Simulation summary

Formula, Space group, Theory, Result
monoclinic AsBaCuOSr, Pm, MACE-MPA-0 (machine-learned potential), volume of the conventional unit cell (10 atoms) 231.3 Å³
tetragonal Be₂C₂Th, I4/mcm, DFT (r2SCAN), volume of the conventional unit cell 244.0 Å³; number of formula units Z 4
monoclinic CoP₂Ru, P2₁/m, DFT (PBEsol), unit cell volume 98.38 Å³; number of atoms in the cell 8
orthorhombic I₂LaO₂Y, Imma, PBE+D3(BJ), conventional cell volume 591.7 Å³; number of atoms in the cell 24